Cu5Ag4O10 [P-1, #2]; r2SCAN; volume of the unit cell (Z = 1) 232.6 Å³
RbGeIO6 [P312, #149]; r2SCAN; unit-cell volume 141.2 Å³; number of formula units Z 1
VGa2O4 [Imma, #74]; r²SCAN+rVV10; volume of the conventional unit cell (Z = 4) 289.2 Å³
ScLa2Y [I-4m2]; r²SCAN+SOC; unit cell volume (Z = 2) 263.5 Å³
Sr2Mg3Se5 [C2/m]; r²SCAN+rVV10; unit cell volume 485.4 Å³; number of atoms in the cell 20
Rb6IF12 [R-3, #148]; r2SCAN; cell volume V (hexagonal axes, 57 atoms) 1407 Å³
Cu4Sr2Ba [Immm, #71]; HISS; cell volume 396.1 Å³; number of formula units Z 2; volume per atom 28.29 Å³
KCuO [I4/mmm]; HSE06; cell volume V 481.9 Å³; number of atoms in the cell 24; volume per atom 20.08 Å³
Pb2Cs3I3Cl4 [Immm, #71]; r²SCAN+rVV10; unit cell volume (Z = 2) 1050 Å³
cubic perovskite cesium calcium chloride; r²SCAN+rVV10; unit cell volume (5 atoms) 154.5 Å³
cobalt [Fm-3m, #225]; PBE; unit-cell volume 43.54 Å³; number of atoms in the cell 4
SrHfO3 [R3m]; PBEsol; volume of the conventional unit cell (hexagonal axes) 206.3 Å³; number of atoms in the cell 15
MoO2H [Pmn2_1, #31]; r²SCAN+U; volume of the conventional unit cell 75.68 Å³; number of atoms in the cell 8
Rb3NdTb2S6 [C2/m]; r²SCAN+rVV10; cell volume V 666.7 Å³; number of atoms in the cell 24; volume per atom 27.78 Å³
Al2Nb3W3C4 [P3m1, #156]; r2SCAN; unit cell volume 155.1 Å³; number of formula units Z 1
HgAlSBr [P3m1]; rVV10; volume of the conventional unit cell 110.1 Å³; number of atoms in the cell 4
CuMnBaAs2 [I-4m2, #119]; r2SCAN; unit cell volume (Z = 2) 221.3 Å³; volume per atom 22.13 Å³
AgPd5S [P4/mmm, #123]; r2SCAN; cell volume V 108.4 Å³; number of atoms in the cell 7
Ta15HfO35 [Pm, #6]; r2SCAN; unit cell volume (51 atoms) 709.4 Å³; volume per atom 13.91 Å³
Rh6Nb7 [R-3m, #166]; SevenNet-0 (machine-learned potential); conventional cell volume (hexagonal axes, Z = 3) 643.5 Å³
WBa3O3N2 [I4cm, #108]; r²SCAN+rVV10; unit cell volume 656.6 Å³; number of atoms in the cell 36; volume per atom 18.24 Å³
AlFe2B2 [P4/mbm, #127]; r2SCAN; volume of the unit cell (Z = 2) 88.00 Å³
GaBiO3 [R3c, #161]; PET-MAD-S 1.6 (machine-learned potential); cell volume (hexagonal axes, Z = 6) 362.9 Å³; volume per atom 12.10 Å³
C16H26Cu2N4O12 [P-1, #2]; r²SCAN+rVV10; cell volume (Z = 1) 532.8 Å³
Zn2Mg3Ag [Amm2, #38]; MACE-MPA-0 (machine-learned potential); cell volume (12 atoms) 219.4 Å³
GdRbCs2Cl6 [P2_1/c, #14]; r²SCAN+rVV10; conventional cell volume 714.6 Å³; number of atoms in the cell 20
BiHg4Se2Cl5 [P21/c]; r²SCAN+rVV10; unit-cell volume 1382 Å³; number of formula units Z 4; volume per atom 28.80 Å³
Sn2PdIr2MnTi2 [P-4m2, #115]; PBEsol; unit cell volume 121.9 Å³; number of formula units Z 1
Ca2PI [R3m, #160]; PBEsol; cell volume (hexagonal axes, Z = 3) 348.4 Å³; volume per atom 29.04 Å³
PbSnFe10 [C2/m, #12]; PBEsol; cell volume V 301.4 Å³; number of atoms in the cell 24; volume per atom 12.56 Å³
SrWBS5 [P-1]; r2SCAN; cell volume V (64 atoms) 1440 Å³
NiCo3Si8 [Cmmm, #65]; PET-MAD-S 1.6 (machine-learned potential); unit cell volume 301.1 Å³; number of atoms in the cell 24